## OsBr5Cl in P-1
r²SCAN+rVV10 results
net magnetic moment: 0.00 μB per atom

## zinc-blende SiGe in F-43m, vacancy of Ge next to a vacancy of Si, an ordered alloy
DFT (r2SCAN) results
remark: v_Ge–v_Si can rearrange into a lower defect; v_Ge(0) can rearrange into a lower defect
binding energy (positive if they attract) (v_Ge(0) + v_Si(+1) → v_Ge–v_Si(+1)): 1.78 eV
binding energy (positive if they attract) (v_Ge(0) + v_Si(-1) → v_Ge–v_Si(-1)): 1.87 eV